Calculated properties

ScZrAsTe (space group #160); r2SCAN+rVV10; total magnetic moment: 0.00 μB/formula unit
Ba3CaV4O12 (space group #47); DFT (r2SCAN) (remark: another spin order may be lower); total magnetic moment per formula unit: 4.0 μB